Rb4UO5 (I4) by Slack's formula on r²SCAN's elastic constants => phonon thermal conductivity at T = 300 K (Slack model) 1.2 W/(m K)
KScOF2 (P4/mmm) by Slack's formula on r²SCAN's elastic constants => phonon thermal conductivity at T = 300 K (Slack model) 21.9 W/(m K)